Simulation summary

(1 1 1) Cl2 F2 Rb2 Sn1 surface (Pnma) by r²SCAN+rVV10 -> surface energy 0.25 J/m²
NaGaSiO4 (R3), (10-11) surface by r²SCAN -> surface energy 1.18 J/m²
(1 0 1) O3 U1 surface (C2/c) by r²SCAN -> surface energy 0.63 J/m²
(11-20) Mg1 S1 Te1 Zn1 surface (R3m) by r²SCAN+rVV10 -> surface energy 0.54 J/m²
Ba4Zn5As4O3 (Pmna), (301) surface by r²SCAN -> surface energy 0.68 J/m²
Cs2SnH6 (Fm-3m), (211) surface by r²SCAN -> surface energy 0.11 J/m²
Sc7As2Te2 (Imm2), (010) surface by r²SCAN -> surface energy 0.81 J/m²
(1 0 1) B1 P1 Si2 surface (I-42d) by r²SCAN (remark: may be polar) -> surface energy 1.73 J/m²